crystal & space group & theory & result \\
\hline
Ra3BiBO3 & P63/mmc & r2SCAN+rVV10 & cell volume (Z = 2) 429.9 Å³ \\
Sc2Ge & P4/nmm & HSE12s & cell volume 124.4 Å³; number of formula units Z 2 \\
CdI2-type iron dibromide & - & rev-vdW-DF2 & cell volume 72.64 Å³; number of atoms in the cell 3; volume per atom 24.21 Å³ \\
Y4Rh3Ag & P4/mmm & DFT (r2SCAN) & cell volume 167.4 Å³; number of atoms in the cell 8 \\
W5Rh & P4/mmm & DFT-PBEsol & cell volume (6 atoms) 92.61 Å³ \\
ordered AlP0.5Sb0.5 & P3m1 & DFT (r2SCAN) & cell volume 98.89 Å³; number of atoms in the cell 4; volume per atom 24.72 Å³ \\
Cu2ZrO5 & P21/m & DFT (r2SCAN) & cell volume (32 atoms) 355.8 Å³ \\
CaZn2WAs4 & I-42m & hybrid DFT (HSE06) & cell volume (Z = 2) 411.2 Å³ \\
Li5AgMo2Te3Se4 & P312 & r2SCAN+rVV10 & cell volume 631.2 Å³; number of formula units Z 2 \\
ScVH2 & Pmmm & DFT-PBE & cell volume 41.67 Å³; number of formula units Z 1; volume per atom 10.42 Å³ \\
Ni2CoPb & F-43m & DFT-PBEsol & cell volume (16 atoms) 210.4 Å³; volume per atom 13.15 Å³ \\
Cs5Fe4S9 & C2/m & DFT (r2SCAN) & cell volume (36 atoms) 1123 Å³ \\
NaRhSe2 & P-3m1 & DFT (r2SCAN) & cell volume 81.60 Å³; number of atoms in the cell 4 \\
AgAuAl2O4 & P-6m2 & PBEsol+D3 & cell volume 87.53 Å³; number of formula units Z 1 \\
LiAsI4 & C2/m & r2SCAN+D3(BJ) & cell volume (12 atoms) 400.8 Å³; volume per atom 33.40 Å³ \\
Ca2HfSe4 & I4/mmm & DFT (r2SCAN) & cell volume 390.6 Å³; number of formula units Z 2 \\
ordered Cd0.5Hg0.25Zn0.25S & R3m & hybrid DFT (HSE06) & cell volume (hexagonal axes) 581.5 Å³; number of atoms in the cell 24 \\
InAlGaP3 & Cc & GFN1-xTB (tight binding) & cell volume (24 atoms) 553.6 Å³ \\
sodium tetrachlorogallate (NaGaCl4) & P212121 & r2SCAN+rVV10 & cell volume (24 atoms) 596.2 Å³ \\
Ni2Ga3Sb & R-3m & DFT (r2SCAN) & cell volume (hexagonal axes, Z = 6) 621.4 Å³ \\
lanthanum orthoborate (LaBO3) & C2/c & r2SCAN+rVV10 & cell volume 750.6 Å³; number of formula units Z 12 \\
Hf2Ru3Sb2 & R3m & DFT-PBE & cell volume (hexagonal axes) 387.4 Å³; number of formula units Z 3; volume per atom 18.45 Å³ \\
Mg2Zn2S2TeSe & Pm & PET-OMat-S (machine-learned potential) & cell volume 199.1 Å³; number of formula units Z 1 \\
kyawthuite (bismuth antimonate) & - & DFT (r2SCAN) & cell volume 315.4 Å³; number of atoms in the cell 24 \\
Rb4Nb19O49 & Immm & DFT (r2SCAN) & cell volume (144 atoms) 2202 Å³ \\
Mg4As2Te & P-6m2 & revPBE+D3(BJ) & cell volume 203.9 Å³; number of formula units Z 1 \\
CsAs2F7 & C2 & DFT (r2SCAN) & cell volume (Z = 2) 395.6 Å³; volume per atom 19.78 Å³ \\
NiWF6 & R-3 & DFT (r2SCAN) & cell volume (hexagonal axes, 24 atoms) 304.0 Å³; volume per atom 12.67 Å³ \\
vacancy-ordered double perovskite cesium hexachloropalladate & Fm-3m & DFT-PBE & cell volume 1179 Å³; number of atoms in the cell 36; volume per atom 32.75 Å³ \\
strontium metaplumbate (SrPbO3) & Pnma & r2SCAN+rVV10 & cell volume 313.8 Å³; number of formula units Z 4 \\
Rb3RhH6 & Fm-3m & hybrid DFT (HSE06) & cell volume 663.3 Å³; number of atoms in the cell 40; volume per atom 16.58 Å³ \\
ordered Ga2Te1.75Se1.25 & P1 & r2SCAN+rVV10 & cell volume 573.8 Å³; number of atoms in the cell 20 \\